Task: estimate the PET-OMAD-S (machine-learned potential) result for TlSr (Pm-3m).
Answer: unit cell volume (2 atoms) 65.34 Å³

Q: What does SevenNet-0 (machine-learned potential) give for Ni2FeMn (P4/mmm)?
A: The unit cell volume (4 atoms) is 44.36 Å³ and the volume per atom is 11.09 Å³.

Task: estimate the PET-OMAD-S (machine-learned potential) result for PtK2Se2 (Immm).
Answer: unit cell volume 264.2 Å³ and number of atoms in the cell 10

Task: estimate the r2SCAN result for ZnCaO2 (R3m).
Answer: unit cell volume (hexagonal axes, 12 atoms) 174.4 Å³

Task: estimate the PBE+D3(BJ) result for 2H-plumbous iodide (P-3m1).
Answer: unit cell volume (Z = 1) 125.3 Å³ and volume per atom 41.77 Å³

Task: estimate the r2SCAN result for GaY2Si2 (Immm).
Answer: unit cell volume (10 atoms) 204.8 Å³

Q: What does r2SCAN give for Zn4CuPt5 (P4/mmm)?
A: The unit cell volume (10 atoms) is 139.9 Å³.

Q: What does r2SCAN+U give for CuCd3Os4O14 (C2)?
A: The unit cell volume is 519.6 Å³ and the number of atoms in the cell is 44.

Task: estimate the PET-OMAD-S (machine-learned potential) result for rutile germanium(IV) oxide (P4_2/mnm).
Answer: unit cell volume 56.51 Å³ and number of atoms in the cell 6

Task: estimate the HSE06 result for K3BSb2 (C2/c).
Answer: unit cell volume (Z = 4) 900.5 Å³

Task: estimate the r2SCAN+rVV10 result for Fr2HF (I4_1/amd).
Answer: unit cell volume 481.3 Å³ and number of formula units Z 4

Task: estimate the PBEsol result for GaBiAg2Se4 (I-4).
Answer: unit cell volume 439.1 Å³ and number of atoms in the cell 16